DFT results

We ran r²SCAN on Lu3Ni7B2 in P63/mmc and found that its mean Bader charge (Lu) is 1.50 e, its mean Bader charge (Ni) is -0.54 e and its mean Bader charge (B) is -0.35 e.
When monoclinic SrMg<sub>6</sub>Zn<sub>3</sub> in P2<sub>1</sub>/m is calculated with r²SCAN, the mean Bader charge (Sr) is 1.31 e, the mean Bader charge (Mg) is 1.14 e and the mean Bader charge (Zn) is -2.72 e.
When cubic BaMg<sub>3</sub>Ni in Pm-3m is calculated with r²SCAN, the mean Bader charge (Ba) is 0.93 e, the mean Bader charge (Mg) is 1.08 e and the mean Bader charge (Ni) is -4.16 e.
When orthorhombic HfTaGa in Ima2 is calculated with r²SCAN, the mean Bader charge (Hf) is 1.21 e, the mean Bader charge (Ta) is 0.12 e and the mean Bader charge (Ga) is -1.33 e.
We ran r²SCAN on rhombohedral Y<sub>2</sub>Ni<sub>16</sub>Ga in R3m and found that its mean Bader charge (Y) is 1.76 e, its mean Bader charge (Ni) is -0.24 e and its mean Bader charge (Ga) is 0.39 e.
We ran r2SCAN+rVV10 on PaSe5 in Cmcm and found that its mean Bader charge (Pa) is 2.11 e and its mean Bader charge (Se) is -0.42 e.
We ran r²SCAN on tetragonal RaAg<sub>6</sub>Se<sub>4</sub> in I4/mmm and found that its mean Bader charge (Ag) is 0.30 e, its mean Bader charge (Ra) is 1.49 e and its mean Bader charge (Se) is -0.82 e.
We ran r²SCAN on tetragonal KTl(SeH)<sub>2</sub> in I4/m and found that its mean Bader charge (K) is 0.83 e, its mean Bader charge (Tl) is 0.54 e, its mean Bader charge (H) is -0.11 e and its mean Bader charge (Se) is -0.58 e.
When C8H10N4Se2 in C2/c is calculated with r2SCAN+rVV10, the mean Bader charge (C) is 0.49 e, the mean Bader charge (H) is 0.09 e, the mean Bader charge (N) is -1.28 e and the mean Bader charge (Se) is 0.18 e.
We ran r2SCAN+rVV10 on triclinic LiAg<sub>2</sub>AuBr<sub>6</sub> in P1 and found that its mean Bader charge (Li) is 0.90 e, its mean Bader charge (Ag) is 0.55 e, its mean Bader charge (Au) is 0.54 e and its mean Bader charge (Br) is -0.42 e.
We ran r²SCAN on orthorhombic CaAuSn in Imm2 and found that its mean Bader charge (Ca) is 1.41 e, its mean Bader charge (Au) is -1.16 e and its mean Bader charge (Sn) is -0.25 e.
When monoclinic ZrPd<sub>6</sub>Pt<sub>2</sub> in C2/m is calculated with r²SCAN, the mean Bader charge (Zr) is 1.88 e, the mean Bader charge (Pd) is -0.13 e and the mean Bader charge (Pt) is -0.55 e.
We ran r²SCAN on monoclinic LiLaEuS<sub>3</sub> in C2/m and found that its mean Bader charge (Li) is 0.90 e, its mean Bader charge (La) is 1.86 e, its mean Bader charge (Eu) is 1.55 e and its mean Bader charge (S) is -1.44 e.
We ran r²SCAN on tetragonal Ta<sub>4</sub>Nb<sub>4</sub>W in I4/mmm and found that its mean Bader charge (Ta) is 0.14 e, its mean Bader charge (Nb) is 0.09 e and its mean Bader charge (W) is -0.91 e.
When tetragonal ScTi<sub>2</sub>Co<sub>2</sub> in P4/mbm is calculated with r²SCAN, the mean Bader charge (Sc) is 1.24 e, the mean Bader charge (Ti) is 1.12 e and the mean Bader charge (Co) is -1.75 e.
When monoclinic RaTe<sub>2</sub> in C2/c is calculated with r2SCAN+rVV10, the mean Bader charge (Ra) is 1.46 e and the mean Bader charge (Te) is -0.73 e.